Computed values

According to r2SCAN, the Mössbauer signal from 99Ru nuclei in tetragonal MgNiRuP₂ (I-4m2, no. 119) has a Ru isomer shift relative to Ru metal of -0.39 mm/s, a ruthenium nuclear quadrupole coupling e²Qq of -0.18 mm/s, a V_zz(Ru) of -2.27 ×10²¹ V/m² and a η_Q(Ru) of 0.00.
According to r2SCAN, the Mössbauer signal from 99Ru nuclei in monoclinic Y₂Ru₂B₂C (C2/m, no. 12) has a Ru isomer shift relative to Ru metal of 0.08 mm/s, a ruthenium nuclear quadrupole coupling e²Qq of -0.20 mm/s, a V_zz(Ru) of -2.54 ×10²¹ V/m² and a η_Q(Ru) of 0.33.
According to r2SCAN, the 99Ru Mössbauer spectrum of TiNbMnRu (P4mm) has a Ru isomer shift relative to Ru metal of 0.07 mm/s, a ruthenium nuclear quadrupole coupling e²Qq of -0.02 mm/s, a V_zz(Ru) of -0.31 ×10²¹ V/m² and a η_Q(Ru) of 0.00.
According to r2SCAN, the Mössbauer signal from 99Ru nuclei in tetragonal Sc₂RuPt₃Si₄ (P-4m2, no. 115) has a Ru isomer shift relative to Ru metal of -0.36 mm/s, a ruthenium nuclear quadrupole coupling e²Qq of 0.04 mm/s, a V_zz(Ru) of 0.47 ×10²¹ V/m² and a η_Q(Ru) of 0.00.